DFT results

triclinic Cs₆FeMo₂O₁₀ (space group P1, no. 1) by r2SCAN+U => unit cell volume (38 atoms) 1009 Å³, volume per atom 26.54 Å³
rhombohedral PbBi₂S₄ (space group R-3m, no. 166) by LDA => unit cell volume (hexagonal axes) 520.1 Å³, number of formula units Z 3
monoclinic Cr₃Te₄ by r2SCAN => unit cell volume 351.1 Å³, number of atoms in the cell 14, volume per atom 25.08 Å³
alpha-Nb₂C (space group Pnma, no. 62) by OFR2 => unit cell volume (12 atoms) 167.8 Å³
TaMoV2C2 (space group Pm) by PBEsol => unit cell volume (Z = 1) 70.61 Å³, volume per atom 11.77 Å³
Ca2SbSe (space group C2/m) by r2SCAN+rVV10 => unit cell volume (Z = 2) 227.5 Å³, volume per atom 28.44 Å³
tetragonal LiCoPdF₆ (space group P4₂nm, no. 102) by r2SCAN => unit cell volume (Z = 2) 208.4 Å³
InGa3P2Sb2 (space group P3m1) by r2SCAN+D3(BJ)-ATM => unit cell volume 204.4 Å³, number of formula units Z 1
trigonal Ba₇GeTa₁₆O₄₈ (space group P31m, no. 157) by PBEsol => unit cell volume 1107 Å³, number of formula units Z 1
Au (space group Fm-3m) by AM05 => unit cell volume (4 atoms) 67.68 Å³, volume per atom 16.92 Å³
Sc3AlN4 (space group P4/mmm) by PBE => unit cell volume (8 atoms) 86.82 Å³
orthorhombic Zr₂SiGeTeSe (space group Pmm2, no. 25) by MACE-MPA-0 (machine-learned potential) (remark: doubtful: it relaxed to a cell whose proportions differ from the given one's by over 8%) => unit cell volume (6 atoms) 120.7 Å³, volume per atom 20.11 Å³
Ruddlesden-Popper Ba₂ZrS₄ by r2SCAN+D3 => unit cell volume 387.1 Å³, number of formula units Z 2
monoclinic HgCd₂ZnSb₄ (space group Pc, no. 7) by HSE06 => unit cell volume 451.2 Å³, number of atoms in the cell 16
monoclinic PdPtNi₂Si₄ (space group Pm, no. 6) by OFR2 => unit cell volume 107.1 Å³, number of formula units Z 1
trigonal La₂S₃ (space group P-3m1, no. 164) by PBEsol => unit cell volume 127.8 Å³, number of formula units Z 1
orthorhombic LaTa₅O₁₄ (space group Pmma, no. 51) by r2SCAN => unit cell volume 485.6 Å³, number of atoms in the cell 40, volume per atom 12.14 Å³
orthorhombic C₁₀H₆As₄Se₄ (space group Fmmm, no. 69) by LDA => unit cell volume (Z = 4) 1501 Å³
cubic perovskite SrHfO₃ by MACE-MPA-0 (machine-learned potential) => unit cell volume (Z = 1) 70.99 Å³
MgIn2Se4 (space group I-42m) by PET-MAD-S 1.6 (machine-learned potential) => unit cell volume (14 atoms) 401.5 Å³
monoclinic FeCo₂Pd (space group P2/m, no. 10) by PBEsol => unit cell volume 47.67 Å³, number of atoms in the cell 4
trigonal MgZn₅S₆ (space group P31m, no. 157) by PET-OMat-S (machine-learned potential) => unit cell volume (Z = 1) 248.2 Å³, volume per atom 20.69 Å³
trigonal SnHg₂ZnTe₄ (space group P3m1, no. 156) by PBEsol => unit cell volume (Z = 1) 278.2 Å³
tetragonal Pd₅Ag₄ (space group I4/m, no. 87) by SevenNet-l3i5 (machine-learned potential) => unit cell volume 296.8 Å³, number of formula units Z 2